DFT results

| Crystal | Space group | Functional | Result |
|---|---|---|---|
| ordered NiSb₁.₅As₀.₅ | Pm | r²SCAN | Ni-3d N(EF) per eV per Ni atom 0.41; Sb-5s N(EF) per eV per Sb atom 0.062; Sb-5p N(EF) per eV per Sb atom 0.30; As-4s N(EF) per eV per As atom 0.054; As-4p N(EF) per eV per As atom 0.29 |
| Sc₃TaN₄ | Cmmm | r²SCAN | Sc-3d N(EF) per eV per Sc atom 0.25; Ta-5d N(EF) per eV per Ta atom 0.57; N-2p N(EF) per eV per N atom 0.079 |
| AgMgIn₄Se₈ | R3m | r2SCAN+rVV10 | Ag-4d N(EF) per eV per Ag atom 1.15; In-5s N(EF) per eV per In atom 0.011; In-5p N(EF) per eV per In atom 0.029; Se-4p N(EF) per eV per Se atom 1.05 |
| Ca₆P₂NS | P2₁/c | r²SCAN | Ca-3d N(EF) per eV per Ca atom 0.18; P-3p N(EF) per eV per P atom 0.046; N-2p N(EF) per eV per N atom 0.017; S-3p N(EF) per eV per S atom 0.021 |
| Hf5NbIn2 | I4/mmm | r²SCAN | Hf-5d N(EF) per eV per Hf atom 0.73; Nb-4d N(EF) per eV per Nb atom 0.71; In-5s N(EF) per eV per In atom 0.048; In-5p N(EF) per eV per In atom 0.31 |
| Ca₄BiAs₂ | I4̄2d | r2SCAN+rVV10 | Ca-3d N(EF) per eV per Ca atom 0.28; Bi-6s N(EF) per eV per Bi atom 0.005; Bi-6p N(EF) per eV per Bi atom 1.57; As-4s N(EF) per eV per As atom 0.006; As-4p N(EF) per eV per As atom 0.95 |
| Zr₁₂AuAl₃ | P4/mmm | r²SCAN | Zr-4d N(EF) per eV per Zr atom 0.93; Au-5d N(EF) per eV per Au atom 0.13; Al-3p N(EF) per eV per Al atom 0.18 |
| Zr₂CuN | Cmcm | r²SCAN | Zr-4d N(EF) per eV per Zr atom 0.50; Cu-3d N(EF) per eV per Cu atom 0.062; N-2p N(EF) per eV per N atom 0.065 |
| Ca₃Ag₄Ge₄ | Immm | r²SCAN | Ca-3d N(EF) per eV per Ca atom 0.36; Ag-4d N(EF) per eV per Ag atom 0.11; Ge-4s N(EF) per eV per Ge atom 0.024; Ge-4p N(EF) per eV per Ge atom 0.72 |
| Y3Ga2 | P4/mbm | r²SCAN | Y-4d N(EF) per eV per Y atom 0.85; Ga-4s N(EF) per eV per Ga atom 0.010; Ga-4p N(EF) per eV per Ga atom 0.51 |
| LaSc₃Ni₈ | P3m1 | r²SCAN | La-5d N(EF) per eV per La atom 0.50; La-4f N(EF) per eV per La atom 0.064; Sc-3d N(EF) per eV per Sc atom 0.49; Ni-3d N(EF) per eV per Ni atom 0.60 |
| YPt₂In₂ | P3̄m1 | r²SCAN | Y-4d N(EF) per eV per Y atom 0.31; Pt-5d N(EF) per eV per Pt atom 0.12; In-5s N(EF) per eV per In atom 0.035; In-5p N(EF) per eV per In atom 0.26 |
| LaSi₃ | Cmcm | r²SCAN | La-5d N(EF) per eV per La atom 0.46; La-4f N(EF) per eV per La atom 0.064; Si-3p N(EF) per eV per Si atom 0.26 |
| Sr₂Pd₆GeSb | C2/m | r²SCAN | Sr-4d N(EF) per eV per Sr atom 0.19; Pd-4d N(EF) per eV per Pd atom 0.28; Ge-4s N(EF) per eV per Ge atom 0.016; Ge-4p N(EF) per eV per Ge atom 0.63; Sb-5s N(EF) per eV per Sb atom 0.030; Sb-5p N(EF) per eV per Sb atom 0.72 |
| MnAu₆Ga₂ | C2/c | r²SCAN | Mn-3d N(EF) per eV per Mn atom 0.27; Au-5d N(EF) per eV per Au atom 0.082; Ga-4s N(EF) per eV per Ga atom 0.13; Ga-4p N(EF) per eV per Ga atom 0.36 |
| CuAu3ZnGa | P21/m | r²SCAN | Cu-3d N(EF) per eV per Cu atom 0.074; Au-5d N(EF) per eV per Au atom 0.065; Zn-3d N(EF) per eV per Zn atom 0.007; Ga-4s N(EF) per eV per Ga atom 0.12; Ga-4p N(EF) per eV per Ga atom 0.35 |